First-principles data

Q: What does G₀W₀@r2SCAN, before the exciton give for Sc4(SO3)(SO4)5 (P1)?
A: The calculated QP gap Eg (G₀W₀, no e–h interaction) is 7.28 eV.

Q: What does G₀W₀@r2SCAN, before the exciton give for Na5Sr4Nb7O24 (R3)?
A: The calculated QP gap Eg (G₀W₀, no e–h interaction) is 4.74 eV.

Task: estimate the G₀W₀@r2SCAN, before the exciton result for RbMgHF2 (P4/mmm).
Answer: calculated QP gap Eg (G₀W₀, no e–h interaction) 9.45 eV

Task: estimate the G₀W₀@r2SCAN, before the exciton result for MgPH2Br (I212121).
Answer: calculated QP gap Eg (G₀W₀, no e–h interaction) 5.91 eV

Q: What does G₀W₀@r2SCAN, before the exciton give for RbCl (Pm-3m)?
A: The calculated QP gap Eg (G₀W₀, no e–h interaction) is 8.32 eV.

Task: estimate the G₀W₀@r2SCAN, before the exciton result for NaIn4Br5 (Immm).
Answer: calculated QP gap Eg (G₀W₀, no e–h interaction) 1.74 eV

Q: What does G₀W₀@r2SCAN, before the exciton give for Ga2B3P5O20 (C2)?
A: The calculated QP gap Eg (G₀W₀, no e–h interaction) is 9.49 eV.

Task: estimate the G₀W₀@r2SCAN, before the exciton result for Sr2PO3F3 (Cc).
Answer: calculated QP gap Eg (G₀W₀, no e–h interaction) 8.86 eV

Q: What does G₀W₀@r2SCAN, before the exciton give for BaMgPH (P4/nmm)?
A: The calculated QP gap Eg (G₀W₀, no e–h interaction) is 2.72 eV.

Task: estimate the G₀W₀@r2SCAN, before the exciton result for β-SeO2.
Answer: calculated QP gap Eg (G₀W₀, no e–h interaction) 5.92 eV

Task: estimate the G₀W₀@r2SCAN, before the exciton result for phoenicochroite (Pb2CrO5).
Answer: calculated QP gap Eg (G₀W₀, no e–h interaction) 3.42 eV